{"formula": "rhombohedral Al2PSb", "sg": "R3m", "case": "(10-10)-plane biaxial strain: -4.5%", "xc": "DFT-PBEsol", "lowest zone-center optical phonon frequency (negative if imaginary) [1/cm]": 49.11, "direction-averaged lattice contribution to the thermal conductivity at 300 K [W/m·K]": 21.40, "phonon thermal conductivity perpendicular to the c-axis at 300 K [W/m·K]": 23.83, "c-axis component of the lattice thermal conductivity tensor at 300 K [W/m·K]": 16.53, "average lattice thermal conductivity of the isotopically pure crystal at 300 K [W/m·K]": 21.60}
{"formula": "rhombohedral Al3Ga2N3P2", "sg": "R3m", "case": "at p = 7.5 GPa", "xc": "SevenNet-0 (machine-learned potential)", "remark": "doubtful: it relaxed to a cell whose proportions differ from the given one's by over 8%", "lowest zone-center optical phonon frequency (negative if imaginary) [1/cm]": 43.08}
{"formula": "monoclinic Sc2LaBr3At6", "sg": "Cm", "xc": "HSE06+D3(BJ)", "lowest zone-center optical phonon frequency (negative if imaginary) [1/cm]": 26.19}
{"formula": "rhombohedral ZnY2GeO6", "sg": "R3", "xc": "DFT-r2SCAN", "lowest zone-center optical phonon frequency (negative if imaginary) [1/cm]": 147.2}